Calculated properties

formula; symmetry; system; theory; remark; (0/−) charge transition level above the VBM [eV]; (0/−) charge transition level below the CBM [eV]; (−/2−) charge transition level above the VBM [eV]; (−/2−) charge transition level below the CBM [eV]
YCuSe2; No. 10; copper on the yttrium site, Wyckoff position 1a (0, 0, 0); r2SCAN with HSE06 band edges; further charges may be stable; 0.10; 1.51; 0.29; 1.32